Mo₆SnS₈ (R-3) | derived from the RPA on formation and cohesion (on r2SCAN's orbitals) | formation energy per S atom by the RPA -1.34 eV